First-principles data

Q: What does QSGW with the vertex give for wurtzite AlP?
A: The band gap by QSGW with the vertex is 3.04 eV and the least direct gap by QSGW with the vertex is 3.58 eV.
Experimentally, AlP (F-43m) has a band gap of 2.43 eV and a smallest direct gap of 3.6 eV (298 K, at zone centre).

Task: estimate the QSGW with the vertex result for rhombohedral SrBa2TeO6 (R-3).
Answer: band gap by QSGW with the vertex 6.76 eV and least direct gap by QSGW with the vertex 6.88 eV